Computed values

r2SCAN with HSE06 band edges gives P on Se's site in FeSe2 in Pa-3 a unpaired electrons (charge 0) of 1 and a unpaired electrons (charge -1) of 0.00. r2SCAN+rVV10 gives tetragonal MnGaAlSe$_{4}$ in I$\bar{4}$ a rms displacement along one axis at 298 K (Mn) of 0.117 Å, a rms displacement along one axis at 298 K (Ga) of 0.103 Å, a rms displacement along one axis at 298 K (Al) of 0.106 Å and a rms displacement along one axis at 298 K (Se) of 0.106 Å. r²SCAN predicts that monoclinic potassium bismuth tungstate in C2/c (temperature: 300 K) has a frequency below which heat is carried (50%) of 59 cm-1 and a frequency below which heat is carried (90%) of 415 cm-1. r²SCAN predicts that Ta$_{2}$GaC MAX phase has a states at the Fermi level per eV per atom of its element (Ta 5d) of 0.63, a states at the Fermi level per eV per atom of its element (Ga 4s) of 0.008, a states at the Fermi level per eV per atom of its element (Ga 4p) of 0.12 and a states at the Fermi level per eV per atom of its element (C 2p) of 0.065. r²SCAN gives the (110) surface of NaH in Fm-3m (ending in NaH over NaH) a surface energy of 0.53 J/m². r2SCAN+rVV10 gives amorphous germanium-tellurium-selenium (6 at.% Ge, 34 at.% Te and 60 at.% Se) (remark: a learned potential made the glass) a harmonic heat capacity (100 K) of 0.201 J/(g K), a harmonic heat capacity (150 K) of 0.229 J/(g K), a harmonic heat capacity (200 K) of 0.242 J/(g K), a harmonic heat capacity (250 K) of 0.249 J/(g K), a harmonic heat capacity (300 K) of 0.253 J/(g K) and a harmonic heat capacity (400 K) of 0.257 J/(g K). r²SCAN gives TaVRe in Imma a shear modulus of 93 GPa and a Young's modulus of 250 GPa. r2SCAN + SOC predicts that monoclinic Mg$_{2}$Si$_{2}$As$_{3}$P in C2 has a undoped conductivity over relaxation time (900 K) of 0.00044 ×10¹⁸ per Ω m s. r²SCAN predicts that Y3AlO in Pm-3m has an energy of formation of -1.48 eV per atom. r²SCAN predicts that a neutral Pd vacancy in UPd2S4 in C2/c (28-atom cell) has a calculated gap between filled and empty levels of 0.156 eV. r2SCAN+rVV10 shifted to the HSE06 gap predicts that tetragonal InAlTe$_{2}$ in I$\bar{4}$2d has a calculated onset above band gap of 0.34 eV, an onset of direct absorption at 10 per μm of 2.38 eV, a direct absorption at 589 nm of 3.8 per μm and an efficiency of an ideal solar cell 0.5 μm thick by direct absorption of 18.5 %. r2SCAN+rVV10 predicts that rhombohedral NaSn$_{2}$As$_{2}$ in R$\bar{3}$m has a resistivity times mean free path along worst axis of 55.2 ×10⁻¹⁶ Ω m². r2SCAN+rVV10 predicts that CoPt(101)/beryllium oxide (10$\bar{1}$0) (remark: this method failed a lab check: work of separation) has a work of separation of 1.79 J/m². r²SCAN predicts that monoclinic NaCuIn$_{2}$Se$_{4}$ in C2 has a density of 4.801 g/cm³ and a mean distance to the nearest neighbour of 2.531 Å. LDA gives cubic ZrMnCoGe in F$\bar{4}$3m a lowest optical phonon at the zone centre (negative if imaginary) of 200.8 cm⁻¹. r²SCAN gives tetragonal GdRu$_{4}$Sn$_{6}$ in I$\bar{4}$2m a calculated band gap of 0.00 eV.